| Formula | Space group | Method | Remark | Result |
|---|---|---|---|---|
| Hf2TaN | No. 166 | r2SCAN | - | exothermicity of the reaction with Mg(s) 0.00 eV per Mg atom; first-step mass gain due to Mg uptake 0.0 % |
| Ni2CrS4 | No. 74 | r2SCAN+rVV10 | the crystal is unstable | exothermicity of the reaction with Mg(s) 3.20 eV per Mg atom |
| Cu2Mg3(AsO4)3 | No. 15 | r2SCAN+rVV10 | - | exothermicity of the reaction with Mg(s) 4.73 eV per Mg atom; first-step mass gain due to Mg uptake 5.9 % |
| YB3 | No. 26 | r2SCAN | the crystal is unstable | exothermicity of the reaction with Mg(s) 0.05 eV per Mg atom |